BaSbAsO6 [P312]; r²SCAN; vibrational entropy (50 K): 16.2 J/(mol K); vibrational entropy (100 K): 48.6 J/(mol K); vibrational entropy (200 K): 114.3 J/(mol K); vibrational entropy (298 K): 171.9 J/(mol K); vibrational entropy (600 K): 303.3 J/(mol K); vibrational entropy (1000 K): 411.3 J/(mol K)
K4NaNp3O8 [R-3m]; r2SCAN+U; energy above hull: 41 meV/atom; states at Fermi level: 0.13 per eV per atom; unenhanced Sommerfeld coefficient: 5.0 mJ/(mol K²); density: 6.28 g/cm³
TiCr2VC2 [P63/mmc], on the lattice of TiCr2AlC2; PBEsol+DMFT; electronic heat capacity coefficient γ: 17.856 mJ/(mol K²)
Li4P2S6 [P-3m1]; r²SCAN; vibrational entropy (50 K): 16 J/(mol K); vibrational entropy (100 K): 71 J/(mol K); vibrational entropy (200 K): 192 J/(mol K); vibrational entropy (298 K): 287 J/(mol K); vibrational entropy (600 K): 479 J/(mol K); vibrational entropy (1000 K): 628 J/(mol K)
Ag3In8Ga [Pm-3m]; r²SCAN; cohesive energy: 2.60 eV/atom; states at Fermi level: 0.32 per eV per atom; unenhanced Sommerfeld coefficient: 9.2 mJ/(mol K²); density: 7.47 g/cm³
CsNi2F6 [Fd-3m]; r²SCAN; energy above hull: 0.0 meV/atom; cohesive energy: 4.10 eV/atom; states at Fermi level: 0.17 per eV per atom; unenhanced Sommerfeld coefficient: 3.60 mJ/(mol K²); density: 4.68 g/cm³
Hg2In2Cl3 [P-1]; r2SCAN+rVV10; energy above hull: 110 meV/atom; cohesive energy: 2.28 eV/atom; states at Fermi level: 0.27 per eV per atom; unenhanced Sommerfeld coefficient: 4.41 mJ/(mol K²); density: 6.14 g/cm³; formation energy with spin-orbit coupling: -0.742 eV/atom
Y3Pt2Zn4 [C2/m]; r²SCAN; energy above hull: 41 meV/atom; cohesive energy: 4.09 eV/atom; states at Fermi level: 0.61 per eV per atom; unenhanced Sommerfeld coefficient: 13.05 mJ/(mol K²); density: 8.59 g/cm³; formation energy with spin-orbit coupling: -0.796 eV/atom
NiHfF6 [R-3]; r2SCAN+U; vibrational entropy (50 K): 17.6 J/(mol K); vibrational entropy (100 K): 60.0 J/(mol K); vibrational entropy (200 K): 140.0 J/(mol K); vibrational entropy (298 K): 202.4 J/(mol K); vibrational entropy (600 K): 328.8 J/(mol K); vibrational entropy (1000 K): 427.2 J/(mol K)
LaRh2Al10 [Cmcm]; r²SCAN; energy above hull: 0.0 meV/atom; cohesive energy: 4.51 eV/atom; states at Fermi level: 0.29 per eV per atom; unenhanced Sommerfeld coefficient: 9.0 mJ/(mol K²); density: 4.76 g/cm³
Nb2Zr2B3 [C2/m]; PBEsol+DMFT; electronic heat capacity coefficient γ: 6.419 mJ/(mol K²)
Ca2CdP2 [Cmc21]; r²SCAN; vibrational entropy (50 K): 15.0 J/(mol K); vibrational entropy (100 K): 51.0 J/(mol K); vibrational entropy (200 K): 114.5 J/(mol K); vibrational entropy (298 K): 159.5 J/(mol K); vibrational entropy (600 K): 243.0 J/(mol K); vibrational entropy (1000 K): 306.0 J/(mol K)
Zr2Fe [I4/mcm]; r²SCAN; isochoric heat capacity (50 K): 26.1 J/(mol K); isochoric heat capacity (100 K): 54.0 J/(mol K); isochoric heat capacity (200 K): 68.7 J/(mol K); isochoric heat capacity (298 K): 72.0 J/(mol K); isochoric heat capacity (600 K): 74.1 J/(mol K); isochoric heat capacity (1000 K): 74.7 J/(mol K)
VSnS3Se [Ima2], +2% biaxial strain in the (001) plane; PBEsol+DMFT; electronic heat capacity coefficient γ: 26.298 mJ/(mol K²)
CrIrSe4 [P21/c]; r²SCAN; energy above hull: 124 meV/atom; cohesive energy: 3.89 eV/atom; states at Fermi level: 0.39 per eV per atom; unenhanced Sommerfeld coefficient: 5.52 mJ/(mol K²); density: 8.41 g/cm³; formation energy with spin-orbit coupling: -0.435 eV/atom
Co2CuAl4 [R-3m]; PBEsol+DMFT; electronic heat capacity coefficient γ: 6.559 mJ/(mol K²)